First-principles data

## titanium fluoride (TiF₃) in C2/c, monoclinic
r²SCAN+U results
VBM offset between the two spin channels: 4.54 eV
conduction band edge splitting ΔEc between spin channels: 0.69 eV

## C₆H₈Cl₂F₃N₃ in Cmcm, orthorhombic
r²SCAN+rVV10 results
c-axis electron effective mass: 3.0 m_e
conduction-band effective mass along a: 37 m_e

## Zn₂Mg₂SeTe₃ in R3m, rhombohedral, -2% uniaxial strain along [11-20]
GW (G₀W₀@r²SCAN) results
calculated Eg: 2.72 eV

## Ca₄Mg₂Te₅S in C2/m, monoclinic
HSE06 results
remark: doubtful: the cell and its end members may not have kept one structure
ΔH_mix relative to Ca₂MgS₃ (Immm) and Ca₂MgTe₃ (Immm): 30.14 meV atom⁻¹

## samarium uranium sulfide (Sm₆US₁₂) in R-3, rhombohedral
r²SCAN+rVV10 results
m*_DOS (electrons): 20 m_e
NC (300 K): 2.3e+21 cm^-3
energy separation between the two lowest conduction bands: 0.33 eV
hole effective mass mh*: 3.9 m_e
effective hole mass for density of states calculations: 9.2 m_e
effective valence band density of states (300 K): 7e+20 cm^-3

## C₁₀H₁₈Cl₂O₂ in P2₁, monoclinic
r²SCAN+rVV10 results
m*h,b: 4.6 m_e
hole effective mass mh* at 2° from [100]: 8.1 m_e

## CsBC₄N₄ in I4₁/a, tetragonal
HSE06 results
calculated smallest valence-to-conduction band separation at the same k-point: 7.95 eV
calculated band gap including spin-orbit coupling: 7.92 eV

## barium tin antimonide (Ba₂Sn₃Sb₆) in Pnma, orthorhombic
r²SCAN+rVV10 results
Pugh ratio (K/G): 1.54
longitudinal speed of sound: 3.20 km/s
shear-wave speed cs: 1.89 km/s
Debye-averaged speed of sound: 2.09 km/s
Debye temperature: 193 K
lower limit of lattice thermal conductivity: 0.37 W m⁻¹ K⁻¹

## Co3Pd2Ni3 in Pmmm
PBEsol+DMFT results
largest lasting magnetic moment of any d shell in the paramagnetic regime: 1.651 Bohr magnetons
maximum short-time (τ = 0) d-shell moment: 1.892 Bohr magnetons

## Zr9Ta4Pt in P63/mmc
r²SCAN results
ΔEf: -0.16 eV per atom

## Fe₅₈Co₂₁B₂₁ glass (at.%)
r²SCAN results
remark: a learned potential made the glass
gravimetric density: 7.556 g/cm^3
CN_avg: 12.075
mean bond length: 2.450 Å
formation energy: 0.005 eV per atom

## C₁₆H₁₀CoN₁₂ in C2/m, monoclinic
r²SCAN+rVV10 results
elastic constant C46: 1.1 GPa

## Ca-Sc-Cu-Pb compound CaScCu₂Pb₂ in P-3m1, trigonal
LDA results
lowest q = 0 optical phonon frequency ν_opt (minus sign if imaginary): 57.44 cm⁻¹

## LiTa3O8 in C2/c, Mn on Li's site
r²SCAN with HSE06 band edges results
remark: further charges may be stable
(+5/+4) CTL above the VBM: 0.35 eV
(+5/+4) CTL below the CBM: 4.59 eV
(+4/+3) CTL above the VBM: 0.38 eV
(+4/+3) CTL below the CBM: 4.56 eV
(+3/+2) CTL above the VBM: 1.88 eV
(+3/+2) CTL below the CBM: 3.06 eV

## I-42m Cu2HgGeS4(001) on P-3m1 BaMg2As2(0001)
r²SCAN+rVV10 with HSE06 band edges results
hole barrier from Cu₂HgGeS₄ into BaMg₂As₂: -0.50 eV
electron barrier from BaMg₂As₂ into Cu₂HgGeS₄: -0.99 eV

## Fe-Co-Rh compound FeCoRh₂ in P4/mmm, tetragonal
r²SCAN results
Vzz(Rh): -0.95 ×10²¹ V/m²
rhodium electric field gradient (EFG) asymmetry parameter: 0.75

## Ag₂ZnSiO₄(100) slab in I-4, tetragonal, terminated by O over O and Ag₂ZnSi
r²SCAN results
surface energy γ: 0.91 J/m²

## KAmMo2O8 in C2/c
r²SCAN results
Mo–O nearest-neighbor distance: 1.74 Å
Am–O nearest-neighbor distance: 2.34 Å
K–O nearest-neighbor distance: 2.78 Å

## silver zinc fluoride (Ag₂Zn₃F₈) in C2/m, monoclinic
r²SCAN results
ΔEf: -2.10 eV per atom

## Sr-Ag-Zn-In compound Sr₂Ag₃Zn₄In in P-4m2, tetragonal
r²SCAN results
λ_dip (reflectance): 740 nm
R at the reflectance dip: 75 %

## calcium gold silicide (Ca₃Au₃Si) in C2/m, monoclinic
r²SCAN results
Au–Si nearest-neighbor distance: 2.47 Å
Au–Au nearest-neighbor distance: 2.81 Å
Ca–Au nearest-neighbor distance: 3.03 Å

## Fe-Ga-In compound FeGaIn in Pmmm, orthorhombic
MACE-MPA-0 (machine-learned potential) results
G_Hill: 51.64 GPa
Hill Young's modulus EH: 128.8 GPa
Hill-averaged Poisson ratio: 0.247
longitudinal sound speed in the polycrystalline material: 4.501 km/s
transverse elastic wave velocity in the polycrystal: 2.609 km/s
ΘD (elastic): 331.8 K

## Li2MnSnSe4 in Pc
r²SCAN results
lowest optical phonon frequency ω_opt(Γ): 44 cm⁻¹

## ScMn6In6 in Immm
r²SCAN results
scandium 3d occupation number per atom: 1.9
centre of gravity of the occupied Sc 3d states with respect to the Fermi energy: -1.47 eV
manganese 3d occupation number per atom: 5.6
centre of gravity of the occupied Mn 3d states with respect to the Fermi energy: -3.01 eV
indium 5s occupation number per atom: 1.3
centre of gravity of the occupied In 5s states with respect to the Fermi energy: -5.84 eV

## MgSc2Sn in P4/mmm
r²SCAN results
mean density of states in a window of roughly ±0.4 eV centred on EF: 0.907 states/eV per atom

## potassium sodium plutonium oxide (K₂NaPuO₅) in Immm, orthorhombic
r²SCAN results
separation of the two highest valence bands in the VBM spin channel: 0.21 eV

## C₁₂H₁₆CaK₂N₁₂O₁₆ in C2/m, monoclinic, N monovacancy (VN), site 4g at 0 0.15 0
r²SCAN+rVV10 with HSE06 band edges results
remark: further charges may be stable
(+1/0) CTL above the VBM: 3.05 eV
donor ionization energy (+1/0): 3.15 eV
acceptor ionization energy (0/−1): 4.97 eV
(0/−1) CTL below the CBM: 1.23 eV

## Rb-Mg-Tl-Sn compound Rb₆MgTl₆Sn₆ in R-3, rhombohedral
HSE06 results
calculated Eg: 0.67 eV

## Ni6Cu2Al in P42/mnm
r²SCAN results
plasma frequency: 4.53 eV
vF,rms: 3.22 ×10⁵ m/s
ρλ: 10.0 ×10⁻¹⁶ Ω m²
lowest free-carrier plasma energy: 4.42 eV
maximum plasma frequency: 4.59 eV
ρ × λ (best axis): 9.94 ×10⁻¹⁶ Ω m²

## Co-Ni-Pd-Pt compound CoNiPdPt in I-4m2, tetragonal
r²SCAN + spin-orbit coupling results
Co orbital moment for magnetization along the c axis: 0.079 Bohr magnetons
m_orb(Co) for M ∥ a: 0.076 Bohr magnetons

## Mn₂Al₂SiGe in Imma, orthorhombic
r²SCAN results
remark: doubtful: it includes the strain energy of another functional's geometry
ΔH_mix relative to MnAlGe (P4/nmm) and MnAlSi (P4/nmm): 12.68 meV atom⁻¹

## Y-Ir-In compound Y₅Ir₄In in P4/mmm, tetragonal
r²SCAN results
Vzz(In): -13.3 ×10²¹ V/m²
indium electric field gradient (EFG) asymmetry parameter: 0.00
modulus of the indium nuclear quadrupole coupling e²Qq/h: 248 MHz
highest nuclear quadrupole resonance frequency of indium: 41.3 MHz